| formula | space group | theory | remark | result |
|---|---|---|---|---|
| AlGaIr4Ni2 | P4/mmm | DFT-PBEsol | another spin order may be lower | magnetic moment 2.71 μB/formula unit |
| Li2NaO4Ta | C2/m | DFT-r2SCAN | - | total magnetic moment 0.00 μB per formula unit |
| LiCl | P63mc | r²SCAN+rVV10 | - | net moment 0.00 μB per formula unit |
| GaNi4V | P6_3mc | DFT-PBE | another spin order may be lower | total magnetic moment 1.7 μB per formula unit |
| CdGa4Sb4Se | R3m | DFT-HSE06 | - | magnetic moment per formula unit 0.00 μB |
| LiTe2Ti | P-3m1 | DFT-PBEsol | - | magnetic moment 0.49 μB/formula unit |
| CuNi | Pm-3m | DFT-PBE | - | magnetic moment 0.21 μB/formula unit |
| molybdenum tribromide (MoBr3) | Pmmn | r²SCAN+rVV10 | in its own antiferromagnetic order | magnetic moment per formula unit 0.00 μB |
| Zr3V2Se10 | C2/m | r²SCAN+D3(BJ) | another spin order may be lower | magnetic moment 2.28 μB/formula unit |
| CsCu3Ge4Si3S12 | P-43n | r²SCAN+rVV10 | - | magnetic moment 0.00 μB/formula unit |
| Li2IrSn | F-43m | r²SCAN+rVV10 | - | magnetic moment 0.00 μB/formula unit |
| Nb3S5 | P42/n | DFT-r2SCAN | - | net moment per formula unit 0.00 μB |